* Co1 Ir1 Li2 Si2 Ti2 (I4̄2d, tetragonal): HSE06 calculated least direct gap 1.81 eV
* Am4 Br6 O1 (P6₃mc, hexagonal): HSE06 calculated least direct gap 1.84 eV